First-principles data

DFT-PBE run on CoCl₂ [R-3m, no. 166] finished: conventional cell volume (hexagonal axes) = 218.5 Å³, number of formula units Z = 3
r2SCAN+rVV10 run on NaLi₂AlF₆ [R-3, no. 148] finished: unit-cell volume (hexagonal axes, 30 atoms) = 306.6 Å³